First-principles data

KAlSb4 (Pnma) was studied in r2SCAN+rVV10, where its cell volume V equals 789.6 Å³ and its number of formula units Z equals 4. Fe1 S5 Sm2 Sr1 (#140) was studied in DFT (r2SCAN), where its cell volume V (Z = 4) equals 796.0 Å³. Al1 P1 Si1 (#160) was studied in MACE-MPA-0 (machine-learned potential), where its cell volume V (hexagonal axes) equals 374.1 Å³ and its number of formula units Z equals 6. As1 Sc4 Se2 (#63) was studied in DFT (r2SCAN), where its cell volume V equals 587.4 Å³ and its number of formula units Z equals 4. Co1 Ga5 Lu1 (#123) was studied in rSCAN, where its cell volume V (7 atoms) equals 114.2 Å³ and its volume per atom equals 16.32 Å³. F6 Os1 V1 (#2) was studied in r2SCAN+U, where its cell volume V equals 101.0 Å³, its number of formula units Z equals 1 and its volume per atom equals 12.63 Å³. B7 N8 Sb1 (#38) was studied in vdW-DF2, where its cell volume V equals 361.4 Å³ and its number of atoms in the cell equals 32. As1 La3 N1 (#62) was studied in DFT (r2SCAN), where its cell volume V equals 506.0 Å³ and its number of formula units Z equals 4. Within DFT-PBE, C1 Mo3 N4 Ta2 (#156) is found to have a cell volume V of 105.8 Å³ and a number of formula units Z of 1. Within DFT (r2SCAN), Au5 Ga2 In2 (#12) is found to have a cell volume V (18 atoms) of 384.8 Å³ and a volume per atom of 21.38 Å³. Within DFT-PBE, 2H-carborundum is found to have a cell volume V (4 atoms) of 42.01 Å³. Within mBEEF, IrCu2Al3 (P-3m1) is found to have a cell volume V (Z = 1) of 77.85 Å³.